First-principles data

## monoclinic Rb3W2O8 (#13)
r²SCAN results
remark: the magnetic order is undecided
magnetic moment: 1.00 μB/formula unit

## monoclinic K6Ir2O9 (#8)
r²SCAN results
net magnetic moment: 0.00 μB/formula unit